We ran r2SCAN on orthorhombic Y3Mg4Rh4 (Immm) and found that its width of hyperbolic range is 0.00 eV and its mean interband ε2 from 800 to 2500 nm is 44.

We ran r2SCAN+rVV10 on the orthorhombic AgCuS (001)/monoclinic La2SiO5 (100) interface and found that its work of separation is 1.00 J/m², its shortest distance across is 1.98 Å and its interface dipole is 1.52 eV.

When triclinic Ca2Mo3O8 (P-1) is calculated with r2SCAN+U, the effective density of valence states at 300 K is 2.4e+20 per cm³, the distance to the next valence band of its spin is 0.07 eV and the distance to the valence top of the other spin is 0.19 eV.

When monoclinic Y4TeSe5 (C2/m) is calculated with r2SCAN+rVV10, the elastic constant (C11) is 108 GPa, the elastic constant (C12) is 24.1 GPa, the elastic constant (C13) is 25.6 GPa, the elastic constant (C22) is 100 GPa, the elastic constant (C23) is 29.8 GPa and the elastic constant (C33) is 51.2 GPa.

When CaAu2Se2 (P-3m1) is calculated with r2SCAN, the volume is 24 Å³/atom.

When tetragonal CuGaSe2 (103) covered by tetragonal AgGaS2 (103), fit 2 is calculated with r2SCAN+rVV10 (remark: not checked against measurements), the valence offset (film less substrate) is -0.87 eV and the conduction offset (film less substrate) is 0.14 eV.

We ran MS0 on CsLiI2 (P4/nmm) and found that its hole mass (harmonic mean over directions) is 0.693 m_e.

When monoclinic Y4Mg3Co2 (P2/m) is calculated with r2SCAN, the formation energy is -0.1 eV/atom.

When cubic ZrFe4Pd (F-43m) is calculated with HSE06, the formation energy is -0.2 eV/atom.

We ran r2SCAN on tetragonal YPd6Ge (P4/mmm) and found that its mean interband ε2 from 800 to 2500 nm is 26.

We ran r2SCAN on monoclinic RbAgZrSeS2 (P21/m) and found that its formation energy is -1.4 eV/atom.

We ran r2SCAN+rVV10 on monoclinic C9H24Ga2N2 (P2/c) and found that its bulk over shear modulus is 1.64, its longitudinal sound speed is 3.37 km/s, its transverse sound speed is 1.95 km/s, its mean sound speed is 2.17 km/s, its Debye temperature is 317 K and its minimum lattice thermal conductivity is 0.98 W/(m K).

We ran r2SCAN on tetragonal Ti2Pd2Cu2GaAl (P-4m2) and found that its bulk modulus is 161 GPa.

When rhombohedral Ba3Y4O9 (R32) is calculated with r2SCAN, the energy above hull is 24 meV/atom, the cohesive energy is 6.47 eV/atom and the density is 5.55 g/cm³.

We ran r2SCAN on hexagonal Y2Ru3Al (P63/mmc) and found that its shear modulus is 43.7 GPa, its Young's modulus is 119 GPa, its Poisson ratio is 0.36, its density is 7.80 g/cm³, its hydrostatic bulk modulus is 141 GPa and its universal anisotropy index is 0.53.

We ran LDA on orthorhombic YCoRuP2 (F222) and found that its volume is 14 Å³/atom.

We ran r2SCAN on Li3AtCl2 (Imm2) and found that its nearest neighbours (Li–Cl) is 2.37 Å and its nearest neighbours (Li–At) is 2.84 Å.

We ran HISS on rock-salt GaN (Fm-3m) and found that its calculated smallest direct gap is 5.511 eV. Measurements on GaN (P63mc) find a band gap of 3.39 eV (bulk).

When germanium-tellurium-selenium glass (28 at.% Ge, 17 at.% Te and 55 at.% Se) is calculated with r2SCAN+rVV10 (remark: a learned potential made the glass; this method failed its lab check; its conductivities tend to be low), the Allen-Feldman thermal conductivity (100 K) is 0.125 W/(m K), the Allen-Feldman thermal conductivity (150 K) is 0.132 W/(m K), the Allen-Feldman thermal conductivity (200 K) is 0.136 W/(m K), the Allen-Feldman thermal conductivity (250 K) is 0.138 W/(m K), the Allen-Feldman thermal conductivity (400 K) is 0.140 W/(m K) and the Allen-Feldman thermal conductivity (500 K) is 0.140 W/(m K).

When hexagonal Sc2MnAl3 (P63/mmc) is calculated with r2SCAN, the colour CIELAB (L*) is 79, the colour CIELAB (a*) is 0.00, the colour CIELAB (b*) is 4 and the colour CIELAB (C*) is 4.

When orthorhombic EuPd2Ge (Pnma) is calculated with r2SCAN+U, the mean spins with what they induce (Eu) is 7.12 μB.

When tetragonal Hg2GeSe4 (I-4) is calculated with r2SCAN+SOC (remark: The undoped crystal's own electrons and holes change the coefficient by 10 μV/K or more up to 10¹⁹ per cm³ at 900 K, and the second set's often at heavier doping and lower temperature too. Those values hang on the gap, and on giving electrons and holes the same relaxation time. r2SCAN usually makes a gap too narrow. HSE06 gives these bands a gap of 1.14 eV), the undoped Seebeck coefficient (600 K) is -449 μV/K and the undoped Seebeck coefficient (900 K) is -299 μV/K.

We ran r2SCAN on orthorhombic Pt2Ga (Pmma) and found that its permittivity at 633 nm (ε1) is -3.8 and its permittivity at 633 nm (ε2) is 36.

We ran HSE06 on Cd2TeSe (P-4m2) and found that its complexity factor of the electrons in HSE06 is 0.9, its electron mass in HSE06, in the lightest direction is 0.11 mₑ, its electron mass in HSE06, in the heaviest direction is 0.11 mₑ, its least vertical distance from the electrons' band to the next, near its edge, in HSE06 is 2.2 eV, its assured complexity factor of the electrons in HSE06 is 0.9 and its assured density-of-states mass of the electrons in HSE06 is 0.10 mₑ.